Computed values

* MgZn2O3 [#9]: r²SCAN elastic constant C46 -24.6 GPa
* KSc(SeO4)2 [#12]: r²SCAN energy above hull (E_hull) 0.0 meV atom⁻¹, cohesive energy of the solid 4.37 eV atom⁻¹, mass per unit volume 3.20 g/cm^3
* RuAs2 (010)/La4Ti3O12 (01-12): r²SCAN+rVV10 work of separation W_sep 0.818 J/m2, smallest cross-interface atomic separation 1.79 angstrom, interface dipole 2.54 eV
* InB3AsSb3 [#38]: LDA volume 19.8 Å³ per atom
* Ba3Au4Bi2 [#12]: r²SCAN+rVV10 ħω_p 2.85 eV, r.m.s. Fermi speed 5.38 ×10⁵ m/s, electrical resistivity times electron MFP 35.8 ×10⁻¹⁶ Ω m², min. plasma freq. 0.70 eV, ħω_p (max) 3.78 eV, ρλ along the most favorable axis 21.7 ×10⁻¹⁶ Ω m²
* ZnMoO4 [#14]: r²SCAN one-dimensional rms displacement of Zn atoms at 0 K 0.045 angstrom, one-dimensional rms displacement of Mo atoms at 0 K 0.037 angstrom, one-dimensional rms displacement of O atoms at 0 K 0.066 angstrom
* film of a-Al2Ti2O7 on InAs: r²SCAN with hybrid band edges (remark: a learned potential made the glass; this method failed its lab check) conduction band offset Ec(Al2Ti2O7) − Ec(InAs) 2.378 eV, valence band offset Ev(InAs) − Ev(Al2Ti2O7) 2.954 eV
* Tl2BaCd2Se4 [#12]: PET-OMat-S (machine-learned potential) ΔHf -0.81 eV atom⁻¹
* Mg2In2Se4S [#164]: r²SCAN+rVV10 electron effective mass 0.17 m_0
* CsMgFeF6 [#74]: r²SCAN+U ΔHf -3.20 eV atom⁻¹
* PrCu2In [Fm-3m]: r²SCAN reflectivity at 450 nm 46 %, reflectivity at 550 nm 55 %, reflectivity at 633 nm 52 %, reflectivity at 650 nm 51 %
* Hf6IrSb2 [#157], substitutional indium impurity at the antimony site, sublattice concentration 1/6: PBEsol electronic DOS in a window of about ±0.4 eV centered on the Fermi energy 0.699 states/eV per atom
* Cs2CoPd2Se4 [#69]: r²SCAN+rVV10 absolute value of eQV_zz/h at the cobalt nucleus 115 MHz, highest-frequency Co NQR line 23.5 MHz, EFG tensor eigenvalue Vzz for Se -8.33 ×10²¹ V/m², asymmetry parameter of the electric field gradient at Se 0.69
* Mo0.476V0.524Si2 [P6222], random alloy: r²SCAN ΔHf -0.46 eV atom⁻¹
* rock-salt BaTe, (110)-oriented surface, BaTe-terminated, with BaTe beneath: r²SCAN+rVV10 out-of-plane displacement of outer barium atoms (positive away from the slab centre) -0.17 angstrom, out-of-plane displacement of outer tellurium atoms (positive away from the slab centre) -0.02 angstrom
* pyrite-type SiN2, +2.4% [001] uniaxial strain: HSE06 calculated energy band gap 6.72 eV
* chalcopyrite CdGeP2 [#122], cadmium on the germanium site: r²SCAN with HSE06 band edges acceptor ionization energy (0/-) 0.06 eV, (0/-) defect level below the bottom of the conduction band 1.61 eV, (-/2-) defect level above the top of the valence band 0.46 eV, (-/2-) defect level below the bottom of the conduction band 1.21 eV
* CePd2Al2 [#129]: r²SCAN avg. Bader charge (Ce) 1.54 e, avg. Bader charge (Pd) -2.20 e, avg. Bader charge (Al) 1.43 e
* Li2In2Te3Se [#5]: r²SCAN+rVV10 bulk modulus 30 GPa
* CrPt2In [#123], (001)-plane biaxial strain: +1.2%: MN15-L largest local spin magnetic moment μ_spin 4.021 Bohr magnetons
* LaCuS2 [Pnma], (100) surface, 14.3 Å film: r²SCAN+SOC surface ionization potential (IP) 5.17 eV
* Ba3CuSb2O9 [C2/m]: HSE06 calculated energy band gap 1.78 eV
* Sr2LaRh [#160], (11-20)-oriented surface, slab thickness = 4.1 Å: r²SCAN+SOC (remark: doubtful: the cells may differ in a second way, such as a distortion that only some of them made, so their differences needn't come from the stated change) surface formation energy 0.42 J/m2
* monolayer ZrNCl on NbS2: r²SCAN+rVV10 energy per unit area to separate the interface into unrelaxed slabs 0.242 J/m2, out-of-plane spacing between the 2D layer and the electrode 3.29 angstrom, contact work function 6.28 eV, sheet-induced vacuum level shift -0.134 eV
* NiPd2Te2 [Ibam]: r²SCAN mean on-site interatomic force constant (IFC) for Ni 116 N/m, mean on-site interatomic force constant (IFC) for Pd 68 N/m, mean on-site interatomic force constant (IFC) for Te 131 N/m
* BeGa2GeN4 [#7]: r²SCAN volume 10.2 Å³ per atom
* HfNbSi2As2 [#99]: PBEsol ab-plane ρ × λ 17.69 10⁻¹⁶ Ω m², product of resistivity and electron mean free path along the c direction 76.94 10⁻¹⁶ Ω m², Poisson's ratio from the Hill-averaged bulk and shear moduli 0.224, speed of sound (longitudinal, polycrystalline) 5.974 km/s, polycrystalline shear wave velocity 3.564 km/s, Debye temperature (elastic) 461.2 K
* AlHBr [#71], lattice parameters set to TlHBr values: LDA average ε∞ 4.759, orientationally averaged refractive index in the long-wavelength limit 2.182
* Hf4S [#13]: anisotropic Eliashberg theory in r²SCAN Tc within anisotropic Migdal-Eliashberg theory at the r2SCAN level 1.0 K
* Co3Si7 [#229]: r²SCAN ΔHf -0.24 eV atom⁻¹
* CoSbP [#14]: r²SCAN elastic constant C44 95.5 GPa, elastic constant C55 85.0 GPa, elastic constant C66 122 GPa, elastic constant C15 16.2 GPa, elastic constant C25 -15.8 GPa, elastic constant C35 -37.8 GPa
* CaPtZn2 [#123]: BLYP lowest ω_opt(Γ) (< 0 if imaginary) -49.44 1/cm